Simulation summary

Within r²SCAN+rVV10, F-43m InSb(110) on P31c Si3N4(10-10) is found to have a work of separation W_sep of 1.39 J m-2, a shortest interfacial contact distance of 2.08 Å and an interfacial dipole shift of -0.16 eV.
Mg4ZnS4Te [I-4] was studied in r2SCAN, where its wavenumber of the lowest-lying optical phonon at the Brillouin zone centre (negative if imaginary) equals 90.77 cm-1.
W3Mo3Al2 [R32, no. 155] was studied in r2SCAN, where its bulk modulus B0 equals 251 GPa.
Within r2SCAN, Lu3AlC2F4 [Cm, no. 8] (remark: doubtful: two programs disagree under PBEsol) is found to have a cell volume per atom of 13.3 Å³/atom.
Within r2SCAN, MnRuIrGe [F-43m] is found to have a number of electrons in occupied 3d states per Mn atom of 5.6, a centroid of the occupied Mn 3d PDOS (EF = 0) of -2.99 eV, a number of electrons in occupied 4d states per Ru atom of 7.6, a centroid of the occupied Ru 4d PDOS (EF = 0) of -2.74 eV, a number of electrons in occupied 5d states per Ir atom of 8.1 and a centroid of the occupied Ir 5d PDOS (EF = 0) of -3.57 eV.
Within r²SCAN shifted to the HSE06 gap, RbK4Pu3O12 [Im-3m] is found to have a direct absorption coefficient at 589 nm of 0.00 per μm and an ideal solar cell efficiency for a 0.5 μm thick absorber with direct absorption only of 10.2 %.
Zr4InSiC2 [P-6m2] was studied in r2SCAN, where its Zr-4d N(EF) per eV per Zr atom equals 0.52, its In-5s N(EF) per eV per In atom equals 0.025, its In-5p N(EF) per eV per In atom equals 0.17, its Si-3p N(EF) per eV per Si atom equals 0.28 and its C-2p N(EF) per eV per C atom equals 0.050.
SrAg2F8 [I422, no. 97] was studied in r2SCAN, where its powder d_eff equals 0.00 pm/V and its maximum SHG coefficient d for parallel pump and harmonic polarizations equals 0.00 pm/V.
La8RuAu5 [I-4, no. 82] was studied in r2SCAN, where its cell volume per atom equals 28.9 Å³/atom.
A random alloy of ZnTe0.378Se0.622 [F-43m] was studied in HSE06, where its calculated band gap including spin-orbit coupling equals 1.95 eV and its calculated Eg bowing factor equals 1.19 eV.
La2PdCuGe2 [P-6m2, no. 187] was studied in r2SCAN, where its imaginary dielectric function ε2 (interband only) at 3 eV equals 11 and its imaginary dielectric function ε2 (interband only) at 5 eV equals 7.9.
Cu2InAlS2Se2 [P1, no. 1] was studied in HSE06, where its calculated Eg^dir equals 1.797 eV and its directional harmonic mean hole mass ⟨1/mh*⟩⁻¹ equals 0.490 m_0.
Within r²SCAN+rVV10, Cs2AgU3Se8 [Cm] is found to have an Ag-4d N(EF) per eV per Ag atom of 0.003, a U-6d N(EF) per eV per U atom of 0.034, a U-5f N(EF) per eV per U atom of 0.51 and a Se-4p N(EF) per eV per Se atom of 0.024.
Within r2SCAN, NbIrZn2 [F-43m, no. 216] is found to have a ΔEf of -0.36 eV per atom.
Within r²SCAN+D3(BJ), AgF2H [P63/mmc] is found to have a wavenumber of the lowest-lying optical phonon at the Brillouin zone centre (negative if imaginary) of 11.67 cm-1, a mean clamped-ion dielectric constant of 2.319, a directionally averaged long-wavelength refractive index of 1.523 and a refractive index difference ne − no of 0.032.
Within r2SCAN, Pd3Ga7 [Im-3m, no. 229] is found to have an avg. Bader vol. (Pd) of 19.0 Å^3 and an avg. Bader vol. (Ga) of 16.0 Å^3.